{"compound": "tetragonal RhSbO₄", "space_group": "I4₁md", "method": "r2SCANh", "volume of the unit cell [Å³]": 264.7, "number of formula units Z": 4, "volume per atom [Å³]": 11.03}
{"compound": "triclinic ZnCd₃Ge₄N₈", "space_group": "P1", "method": "DFT (r2SCAN)", "volume of the unit cell [Å³]": 204.0, "number of formula units Z": 1}
{"compound": "Sr5In2Bi6", "space_group": "Pbam", "method": "DFT (r2SCAN)", "volume of the unit cell [Å³]": 941.2, "number of atoms in the cell": 26}
{"compound": "rhombohedral NiTi", "space_group": "R3̄m", "method": "DFT (LDA)", "volume of the unit cell (hexagonal axes, Z = 3) [Å³]": 76.60}
{"compound": "monoclinic HfZrTi₂Si₈", "space_group": "Cm", "method": "MACE-MPA-0 (machine-learned potential)", "volume of the unit cell [Å³]": 368.6, "number of atoms in the cell": 24, "volume per atom [Å³]": 15.36}
{"compound": "monoclinic V₂WO₈", "space_group": "Cm", "method": "DFT (r2SCAN)", "volume of the unit cell (Z = 2) [Å³]": 285.6}
{"compound": "hexagonal CsFeCrO₄", "space_group": "P6₃", "method": "DFT-PBE", "volume of the unit cell (Z = 2) [Å³]": 263.2, "volume per atom [Å³]": 18.80}
{"compound": "tetragonal Au", "space_group": "I4/mmm", "method": "SevenNet-l3i5 (machine-learned potential)", "volume of the unit cell (2 atoms) [Å³]": 36.91}